La2Ni4ZnGe3 (P-4m2) by r²SCAN -> unit cell volume 170.1 Å³, number of atoms in the cell 10, volume per atom 17.01 Å³
CuPt-ordered InGaSb2 (R3m) by MACE-MPA-0+D3(BJ) (machine-learned potential) -> unit cell volume (hexagonal axes) 380.7 Å³, number of formula units Z 3
1T-HfSe2 (P-3m1) by optB88-vdW -> unit cell volume (3 atoms) 75.88 Å³, volume per atom 25.29 Å³
HfScGe2Sb2 (Imma) by r²SCAN -> unit cell volume (24 atoms) 503.4 Å³